Simulation summary

crystal & symmetry & method & Néel temperature T$_{N}$ [K] & T$_{MF}$ [K] & paramagnetic Curie–Weiss temperature [K] & magnon band width [meV] & speed of the fastest magnons [km/s] & min. magnon speed [km/s] \\
\hline
Na2FeSnO4 & P2/m & r²SCAN+U & 15 & 35 & 12 & 8.4 & 1.2 & 0.06 \\